DFT results

Formula & Space group & Theory & Remark & Result \\
\hline
AsF3 & Ama2 & r²SCAN+D3(BJ) & - & unit cell volume 253.4 Å³; number of formula units Z 4 \\
MoZn & P21/m & AM05 & - & unit cell volume (Z = 2) 57.61 Å³ \\
CoPdCu4Zn6 & I4/mmm & hybrid DFT (HSE06) & - & unit cell volume 311.9 Å³; number of atoms in the cell 24; volume per atom 13.00 Å³ \\
CsRbCdNiF6 & F-43m & hybrid DFT (HSE06) & not the ground state & unit cell volume 638.5 Å³; number of atoms in the cell 40 \\
In2GaAs2Sb & P3m1 & PET-OMAD-S (machine-learned potential) & - & unit cell volume (Z = 1) 170.6 Å³ \\
1T-PtS2 & - & DFT (PBEsol) & - & unit cell volume 52.95 Å³; number of formula units Z 1 \\
Ta4W4Mo3 & C2/m & MACE-MPA-0 (machine-learned potential) & - & unit cell volume 366.8 Å³; number of formula units Z 2 \\
Cu2AuZn3 & Cmmm & DFT (r2SCAN) & - & unit cell volume (Z = 2) 163.0 Å³ \\
PdNi3Si4 & Pm & GFN1-xTB (tight binding) & doubtful: it relaxed to a cell whose proportions differ from the given one's by over 8% & unit cell volume 115.0 Å³; number of formula units Z 1 \\
InAl2P2As & P63mc & DFT (r2SCAN) & - & unit cell volume 275.5 Å³; number of atoms in the cell 12; volume per atom 22.96 Å³ \\
Ba2Ag4InSn3 & P-4m2 & hybrid DFT (HSE06) & - & unit cell volume 270.1 Å³; number of atoms in the cell 10 \\
FeRh2O5H & P-3m1 & r²SCAN+rVV10 & - & unit cell volume (Z = 2) 179.1 Å³ \\